Simulation summary

[r²SCAN] RhRuScTa (F-43m, no. 216): distance to the convex hull = 103 meV atom⁻¹, cohesive energy = 6.58 eV/atom, electronic density of states at the Fermi level N(EF) = 0.77 per eV per atom, unrenormalised electronic heat capacity coefficient = 7.20 mJ/(mol K²), mass per unit volume = 11.15 g/cm³, ΔEf with SOC = -0.653 eV/atom
[r²SCAN] Au2CY6 (P21/c, no. 14): distance to the convex hull = 5 meV atom⁻¹, cohesive energy = 4.96 eV/atom, electronic density of states at the Fermi level N(EF) = 1.13 per eV per atom, unrenormalised electronic heat capacity coefficient = 24.03 mJ/(mol K²), mass per unit volume = 6.80 g/cm³, ΔEf with SOC = -0.631 eV/atom